Calculated properties

Q: What does r2SCAN+rVV10 with HSE06 band edges give for a ThTe (100) contact to ZnGa2Se4 (100) (remark: this method failed a lab check: a barrier's change between two metals on one substrate)?
A: The Schottky barrier height for electrons is 0.78 eV and the Schottky barrier height for holes is 1.65 eV.

Q: What does SevenNet-l3i5 (machine-learned potential) give for CdMnAu2 (space group #225)?
A: The enthalpy of formation is -0.10 eV atom⁻¹.

Q: What does r2SCAN+U shifted to the HSE06 gap give for TlAc2CoO6 (space group #99)?
A: The calculated absorption onset relative to the band gap is 0.21 eV, the direct optical absorption onset E_onset at 10 μm⁻¹ is 3.01 eV, the α at 589 nm (direct transitions only) is 0.00 per μm and the ideal solar cell efficiency for a 0.5 μm thick absorber with direct absorption only is 8.3 %.

Task: estimate the DFT (PBEsol) result for Mg3HgS3Se (space group #8).
Answer: B_0 55 GPa